Calculated properties

* RbMnGeBr5 in #15: r2SCAN+U+rVV10 magnetic moment 0.00 μB/formula unit
* Li2WCl6 in #2: r2SCAN+U (remark: the magnetic order is undecided) magnetic moment 2.00 μB/formula unit
* zirconium monoiodide (ZrI) in #166: r2SCAN+D3 magnetic moment 0.00 μB/formula unit
* KNi2IO6 in R3: PBEsol (remark: not the ground state; doubtful: the run may have ended in a false, metastable or unconverged electronic or spin state) magnetic moment 3.88 μB/formula unit
* SrSn3S4 in #6: r2SCAN magnetic moment 0.00 μB/formula unit
* CaAl4SnSi4O16 in #147: r2SCAN+rVV10 magnetic moment 0.00 μB/formula unit
* NbFeAs4 in #8: r2SCAN (remark: the magnetic order is undecided) magnetic moment 2.72 μB/formula unit
* Fe2P in P-62m: PBE magnetic moment 2.95 μB/formula unit